DFT results

| formula | symmetry | system | theory | remark | result |
|---|---|---|---|---|---|
| C17H14AgClN2O5 | No. 11 | - | r2SCAN+rVV10 shifted to the HSE06 gap | - | calculated absorption onset relative to the band gap 0.10 eV; threshold energy for direct absorption of 10 per micrometer 3.50 eV; coefficient of direct absorption for 589 nm light 0.00 per μm; maximum theoretical PV efficiency for a 0.5-micrometer-thick absorber (direct absorption only) 7.4 % |
| cubic Ca(111) on top of tetragonal NbP(101), coincidence cell 2 | - | - | r2SCAN+rVV10 | - | ideal work of separation 2.97 J/m²; d_min (film–substrate) 2.65 angstrom; contact potential -2.36 eV |
| Fe5Si | No. 164 | - | PBEsol+DMFT at 600 K with a fixed double counting | - | magnetic-ion PDOS normalized to the total DOS at the poorer DMFT gap edge (0 when the gap is absent or determined by a wide band) 0.00 %; mean persistent Fe moment (DMFT) 1.51 μ_B |
| Sc2Te3 | No. 70 | self-trapped hole (STH) | r2SCAN+rVV10 | no self-trapped carrier was found | self-trapping energy E_ST 0.00 eV |
| Ca2NiPd | No. 71 | - | r2SCAN+rVV10 | - | electronic density of states near the Fermi level (within about 0.4 eV) 0.426 states/eV per atom |
| MnFeIr4Co2 | No. 47 | periodic 1/1 multilayer | DFT (PBEsol) | doubtful | magneto-crystalline anisotropy energy per atom (positive values indicate an easy axis) -0.637 meV per atom; magnetocrystalline anisotropy constant K (K > 0 for an easy axis) -8.248 MJ/m³ |
| In2Ga3AlSb6 | No. 6 | neutral Al-on-Ga antisite defect (site 3 of 3), 24 atoms per supercell, pure elements as reference | SCAN+rVV10 | doubtful: it includes the strain energy of another functional's geometry | formation energy -0.12 eV |
| In5Ga3Sb8 | I-4m2 | - | r2SCAN meta-GGA | - | formation enthalpy -0.21 eV atom⁻¹ |